Computed values

compound  symmetry  method  result
Pd₇Ag₃  C2/m, #12  r²SCAN  Pd 4d projected DOS at the Fermi level (states/eV per Pd atom) 1.13; Ag 4d projected DOS at the Fermi level (states/eV per Ag atom) 0.092
Sc₃CrC₃  Cmcm, #63  r²SCAN  Sc 3d projected DOS at the Fermi level (states/eV per Sc atom) 0.49; Cr 3d projected DOS at the Fermi level (states/eV per Cr atom) 0.57; C 2p projected DOS at the Fermi level (states/eV per C atom) 0.070